compound, space group, case, theory, remark, result
CsKSn2Bi2, P3m1, -, r2SCAN+rVV10 shifted to the HSE06 gap, -, refractive index at long wavelengths 3.89; electronic permittivity 15.1; refractive index at 589 nm 4.16; birefringence at long wavelengths 0.410; birefringence at 589 nm 1.322; onset of direct absorption at 1 per μm 0.28 eV
AlNb4Te4, Pbam, -, r2SCAN+rVV10, -, volume 26 Å³ per atom
PbHg3SSe3, P3m1, (0001) in-plane biaxial strain of -3%, PBE0, doubtful, computed band gap 1.3 eV
C12H36GaI3O6S6, R-3, -, r2SCAN+rVV10, -, energy of formation -0.3 eV per atom
Sr4Fe3O10, P-1, -, r2SCAN+U, -, energy above hull 92 meV/atom; density 4.75 g/cm³
LaRuGa5, P4/mmm, -, r2SCAN, -, quadrupole coupling size (Ru) 5.93 MHz; highest NQR line (Ru) 1.78 MHz
HfNiAu, I4mm, -, PBEsol with spin–orbit coupling, -, plasma energy (a) 4.6 eV; plasma energy (c) 3.5 eV
La8Co2Ir, C2/m, -, r2SCAN, -, largest spin moment within a sphere 0.37 μB
La6InTe5, C2/m, -, r2SCAN+rVV10, -, mean Bader charge (La) 1.50 e; mean Bader charge (In) -1.82 e; mean Bader charge (Te) -1.43 e
PtAgRu6, P4/mmm, -, LDA, doubtful: it includes the strain energy of another functional's geometry, energy of formation 0.3 eV per atom
GaZrF5, C2/c, -, r2SCAN, -, energy of formation -3.3 eV per atom
Ta6Mo5Mn(011) surface, Immm, terminated by a half-occupied layer of Mn over Ta, r2SCAN, -, outer atoms move out from slab middle (Mn) -0.03 Å
Fe3Ni2Pd3, Pmmm, -, r2SCAN with spin–orbit coupling, -, spin magnetisation 1.35 T
hcp copper, P63/mmc, -, PET-OMat-S (machine-learned potential), without LO-TO splitting, top optical phonon 245 cm⁻¹
SnAs2, Pbam, temperature: 300, r2SCAN+rVV10, -, lattice thermal conductivity along c at 300 K by the Boltzmann equation in r2SCAN 16.71 W/(m K)
GaN(0001) covered by NbSn2, -, -, r2SCAN, -, interface energy 1.56 J/m²